MgO6Sc2Zn2 (space group R3m) was studied in optB88-vdW, where its conventional cell volume (hexagonal axes) equals 410.3 Å³, its number of formula units Z equals 3 and its volume per atom equals 12.43 Å³.

Li2Se3Sn (space group Cc) was studied in r2SCAN+rVV10, where its cell volume V equals 607.2 Å³ and its number of formula units Z equals 4.

Within r²SCAN, Li3NbO3 (space group Pmn2_1) is found to have a conventional cell volume (70 atoms) of 639.1 Å³ and a volume per atom of 9.130 Å³.

Pd3Ta (space group Pmmn) was studied in r²SCAN, where its unit-cell volume equals 121.7 Å³ and its number of atoms in the cell equals 8.